Simulation summary

We ran r2SCAN meta-GGA on cubic Co1 F6 K1 Rb1 in #216 and found that its conventional cell volume is 578.8 Å³, its number of atoms in the cell is 36 and its volume per atom is 16.08 Å³.